First-principles data

compound; space group; system; theory; remark; result
wurtzite-derived Zn3WN4; -; W antisite on the Zn site (WZn), 4b site (0.25, 0.33, 0.5), in equilibrium with the compound's decomposition products; r2SCAN with HSE06 band edges; -; "defect formation energy of the 0 charge state for E_F at the valence band edge 3.78 eV; defect formation energy of the -1 charge state for E_F at the valence band edge 6.49 eV"
rhombohedral KNdS2; R-3m; Nd-site Pm (PmNd), at the allowed chemical potentials that minimize its formation energy; r2SCAN+rVV10 with HSE06 band edges; -; "defect formation energy of the +2 charge state for E_F at the valence band edge 0.36 eV; defect formation energy of the +1 charge state for E_F at the valence band edge -0.06 eV; defect formation energy of the 0 charge state for E_F at the valence band edge -0.02 eV"
wurtzite-derived ZnSiN2; -; N antisite on the Zn site (NZn), at the allowed chemical potentials that minimize its formation energy; r2SCAN with HSE06 band edges; -; "defect formation energy of the +3 charge state for E_F at the valence band edge 5.41 eV; defect formation energy of the +2 charge state for E_F at the valence band edge 5.08 eV; defect formation energy of the +1 charge state for E_F at the valence band edge 5.93 eV; defect formation energy of the 0 charge state for E_F at the valence band edge 7.88 eV; defect formation energy of the -1 charge state for E_F at the valence band edge 10.12 eV; defect formation energy of the -2 charge state for E_F at the valence band edge 13.84 eV"
wurtzite-derived Mg2PN3; -; Mg-site Nd (NdMg), at the allowed chemical potentials that minimize its formation energy; r2SCAN with HSE06 band edges; -; "defect formation energy of the +1 charge state for E_F at the valence band edge -0.15 eV; defect formation energy of the 0 charge state for E_F at the valence band edge 3.88 eV; defect formation energy of the -1 charge state for E_F at the valence band edge 7.99 eV; defect formation energy of the -2 charge state for E_F at the valence band edge 13.22 eV; defect formation energy of the -3 charge state for E_F at the valence band edge 17.84 eV"
SrGeO3; P-1; Er on Sr's site, site 2i at 0.42 0.85 0.34, in the growth that favours it most; r2SCAN with HSE06 band edges; -; "defect formation energy of the +1 charge state for E_F at the valence band edge -2.94 eV; defect formation energy of the -1 charge state for E_F at the valence band edge 5.80 eV"
baddeleyite-type TiO2; -; Ti-site Er (ErTi), at the allowed chemical potentials that minimize its formation energy; r2SCAN with HSE06 band edges; -; "defect formation energy of the +1 charge state for E_F at the valence band edge 2.83 eV; defect formation energy of the 0 charge state for E_F at the valence band edge 3.04 eV; defect formation energy of the -1 charge state for E_F at the valence band edge 3.46 eV"
orthorhombic Sc2Se3; Fddd; Sc-site Zr (ZrSc), at (0.12, 0.12, 0.04), Wyckoff 16g, synthesis conditions most conducive to this defect; r2SCAN with HSE06 band edges; further charges may be stable; "defect formation energy of the +1 charge state for E_F at the valence band edge -1.09 eV; defect formation energy of the 0 charge state for E_F at the valence band edge 0.35 eV"
tetragonal ordered Mg0.5Zn0.5Se; P-4m2; Mg self-interstitial (Mg_i), at the allowed chemical potentials that minimize its formation energy; r2SCAN+rVV10 with HSE06 band edges; further charges may be stable; "defect formation energy of the +2 charge state for E_F at the valence band edge -1.65 eV; defect formation energy of the +1 charge state for E_F at the valence band edge 0.72 eV; defect formation energy of the 0 charge state for E_F at the valence band edge 2.70 eV"
6H-RbMgF3; -; F vacancy (VF), Wyck. 6h, x/a = 0.52, y/b = 0.04, z/c = 0.25, allowed chemical potentials that minimize the defect's E_f; r2SCAN with HSE06 band edges; further charges may be stable; "defect formation energy of the +1 charge state for E_F at the valence band edge -5.96 eV; defect formation energy of the 0 charge state for E_F at the valence band edge 1.24 eV; defect formation energy of the -1 charge state for E_F at the valence band edge 10.05 eV"
wurtzite-stannite Cu2HgSiSe4; -; Hg antisite on the Cu site (HgCu), at the allowed chemical potentials that minimize its formation energy; r2SCAN with HSE06 band edges; further charges may be stable; "defect formation energy of the +1 charge state for E_F at the valence band edge -0.13 eV; defect formation energy of the 0 charge state for E_F at the valence band edge 0.91 eV"
Cu2SiSe3; Cc; N on Se's site, site 4a at 0.39 0.08 0.14, in the growth that favours it most; r2SCAN with HSE06 band edges; -; "defect formation energy of the 0 charge state for E_F at the valence band edge 2.50 eV; defect formation energy of the -1 charge state for E_F at the valence band edge 2.55 eV"
wurtzite InAs; P63mc; In antisite on the As site (InAs), at the allowed chemical potentials that minimize its formation energy; r2SCAN+rVV10 with HSE06 band edges; -; defect formation energy of the -2 charge state for E_F at the valence band edge 3.26 eV
SnTa2O6; C2/c; Ni on Ta's site, in the growth that favours it most; r2SCAN with HSE06 band edges; -; "defect formation energy of the -1 charge state for E_F at the valence band edge 5.28 eV; defect formation energy of the -2 charge state for E_F at the valence band edge 5.36 eV; defect formation energy of the -3 charge state for E_F at the valence band edge 5.78 eV"
monoclinic InSe; C2/m; Se-site Sb (SbSe), at the allowed chemical potentials that minimize its formation energy; r2SCAN+rVV10 with HSE06 band edges; further charges may be stable; "defect formation energy of the +3 charge state for E_F at the valence band edge 0.99 eV; defect formation energy of the +2 charge state for E_F at the valence band edge 1.21 eV; defect formation energy of the +1 charge state for E_F at the valence band edge 1.06 eV; defect formation energy of the 0 charge state for E_F at the valence band edge 1.48 eV; defect formation energy of the -1 charge state for E_F at the valence band edge 1.70 eV"
monoclinic Ag2Ga2SeS3; C2; interstitial H (H_i), at the allowed chemical potentials that minimize its formation energy; r2SCAN with HSE06 band edges; -; "defect formation energy of the +1 charge state for E_F at the valence band edge 0.37 eV; defect formation energy of the 0 charge state for E_F at the valence band edge 2.37 eV; defect formation energy of the -1 charge state for E_F at the valence band edge 3.64 eV"
trigonal Mg2In2Se5; P-3m1; Mg-site Li (LiMg), at the allowed chemical potentials that minimize its formation energy; r2SCAN+rVV10 with HSE06 band edges; -; "defect formation energy of the +1 charge state for E_F at the valence band edge 0.97 eV; defect formation energy of the 0 charge state for E_F at the valence band edge 1.03 eV; defect formation energy of the -1 charge state for E_F at the valence band edge 1.53 eV"